Calculated properties

compound	space group	case	method	remark	net magnetic moment μ [μB per atom]
Mn3CuAl4	Pmmm	+2.4% biaxial strain in the (001) plane, other dimensions held	BLYP	-	0.75
H$_{2}$NiO$_{2}$	C2/m	-	rev-vdW-DF2	-	0.00
CaCoRhP$_{2}$	I$\bar{4}$m2	-	DFT (r2SCAN)	-	0.00
Pt$_{2}$FeNi	Imm2	-	DFT (PBEsol)	-	1.09
Y5Zn2Al	I4/mcm	-	DFT (r2SCAN)	-	0.11
SrNiP	P$\bar{6}$m2	with the lattice vectors of SrPtP	AM05	doubtful	0.00
In$_{8}$AsP$_{7}$	F$\bar{4}$3m	-	hybrid DFT (HSE06)	-	0.00
Be$_{2}$Sn$_{2}$As$_{3}$P	C2	-	DFT (r2SCAN)	-	0.00
MnAuInTe$_{3}$	Pnma	-	r2SCAN+rVV10	-	0.69
Ba$_{2}$LaCu$_{4}$O$_{8}$	Cmmm	-	DFT (r2SCAN)	-	0.00
PbHgMnCl$_{6}$	P$\bar{3}$1c	-	r2SCAN+U+rVV10	-	0.00
ZrNbPt$_{6}$	P4/mmm	-	DFT (PBEsol)	-	0.00